When SrLuCuS3 (Cmcm) is calculated with r²SCAN+rVV10, the total spin moment per formula unit is 0.00 μB.

We ran r2SCAN on strontium copper carbide (SrCuC) (C2/m) and found that its magnetic moment is 0.00 μB per formula unit.